DFT results

Compound; Space group; Method; Result
Hf2Zr2NbN5; I4/mmm, No. 139; PET-OMat-S (machine-learned potential); unit cell volume (Z = 2) 234.7 Å³
C18H4I4N4S4; P-1; PET-OMat-S+D3(BJ) (machine-learned potential); "unit cell volume 526.7 Å³; number of atoms in the cell 34"
TlAgF4; R-3m; r²SCAN; "unit cell volume (hexagonal axes) 259.0 Å³; number of formula units Z 3"
CuRuBr6; C2/m, No. 12; r²SCAN+D3(BJ); unit cell volume (16 atoms) 434.1 Å³
Ba3Ga2; C2/c, No. 15; PBEsol; unit cell volume (Z = 4) 694.4 Å³
Cu2HgSiS4; I-4, No. 82; PBE; "unit cell volume 317.9 Å³; number of atoms in the cell 16"
beta-CoAl; -; PBE; "unit cell volume (Z = 1) 23.20 Å³; volume per atom 11.60 Å³"
w-BN; -; SevenNet-0 (machine-learned potential); "unit cell volume (4 atoms) 23.89 Å³; volume per atom 5.972 Å³"
face-centered cubic Cu; -; PBE; "unit cell volume (4 atoms) 48.26 Å³; volume per atom 12.06 Å³"
beta-BaZn2As2; I4/mmm; r²SCAN; "unit cell volume 230.5 Å³; number of formula units Z 2; volume per atom 23.05 Å³"
BaCoN; Cmcm, No. 63; r²SCAN; unit cell volume (24 atoms) 493.4 Å³
Ga3ZrO6; P2_1/c, No. 14; r²SCAN; unit cell volume (80 atoms) 914.4 Å³